DFT (PBEsol) predicts that ordered Si$_{0.5}$Sn$_{0.5}$ [Imm2, no. 44] has a frequency of the lowest Γ-point optical mode (negative values denote imaginary frequencies) of 61.94 cm-1, a mean linear expansion coefficient α at 300 K of 3.820 ×10⁻⁶ K⁻¹, a Grüneisen γ(300 K) of 0.489, a constant-pressure heat capacity at 300 K of 22.46 J/(mol K) and an entropy at 298.15 K of 32.20 J/(mol K).
DFT (PBEsol) gives CaPbTe$_2$ [P4/mmm, no. 123] a mean linear expansion coefficient α at 300 K of 21.30 ×10⁻⁶ K⁻¹, a Grüneisen γ(300 K) of 2.180, a constant-pressure heat capacity at 300 K of 101.92 J/(mol K) and an entropy at 298.15 K of 194.04 J/(mol K).
PBEsol+DMFT at 600 K with a fixed double counting predicts that NiAs-type TiSb [P63/mmc] (double counting: fixed, kelvin: 600) has a spectral weight on magnetic ions normalised to the total at the poorer edge of the DMFT energy gap, assigned 0 if there is no gap or a broad band sets it of 0.0 % and an electronic heat capacity coefficient by DMFT of 6.6 mJ/(mol K²).
PET-OMAD-S (machine-learned potential) predicts that HfTaNbC$_3$ [I4mm, no. 107] has a frequency of the lowest Γ-point optical mode (negative values denote imaginary frequencies) of 126.3 cm-1, a mean linear expansion coefficient α at 300 K of 6.295 ×10⁻⁶ K⁻¹, a Grüneisen γ(300 K) of 1.869, a constant-pressure heat capacity at 300 K of 112.80 J/(mol K) and an entropy at 298.15 K of 123.42 J/(mol K).